Calculated properties

| crystal | symmetry | method | result |
|---|---|---|---|
| Mo2Ru3Co | No. 8 | PBE | unit cell volume (Z = 2) 167.0 Å³ |
| Mn3Pd4In | No. 51 | r2SCAN | unit cell volume (16 atoms) 248.6 Å³; volume per atom 15.54 Å³ |
| MgGeSi | R3m | PBEsol | unit cell volume (hexagonal axes, Z = 3) 178.7 Å³; volume per atom 19.86 Å³ |
| HgZnTe2 | No. 160 | LDA | unit cell volume (hexagonal axes) 363.3 Å³; number of formula units Z 3; volume per atom 30.27 Å³ |
| SrV2O6 | No. 12 | r2SCAN | unit cell volume 276.5 Å³; number of formula units Z 2; volume per atom 15.36 Å³ |
| AgAl4Si | P4/mmm | HSE06 | unit cell volume 109.9 Å³; number of atoms in the cell 6; volume per atom 18.32 Å³ |
| CsTlCdBr4 | No. 11 | r2SCAN+rVV10 | unit cell volume 498.1 Å³; number of atoms in the cell 14 |
| CrRu3 | No. 221 | PET-OMat-S (machine-learned potential) | unit cell volume (Z = 1) 53.50 Å³; volume per atom 13.37 Å³ |